Boltzmann equation in r2SCAN predicts that BaMgO$_{2}$ in P3$_{1}$21 has a wave-like tunneling fraction of the lattice thermal conductivity at 300 K calculated with r2SCAN of 9.62 %, a lattice thermal conductivity anisotropy ratio κ$_{max}$/κ$_{min}$ at 300 K (BTE, r2SCAN) of 1.05, a smallest eigenvalue of the κ$_{L}$ tensor at 300 K (r2SCAN-BTE) of 4.19 W m-1 K-1, an average frequency-normalised phonon broadening at 300 K at the r2SCAN level of 2.3 % and a mean κ$_{lat}$ at T = 300 K obtained by solving the phonon Boltzmann equation with r2SCAN force constants of 4.26 W m-1 K-1.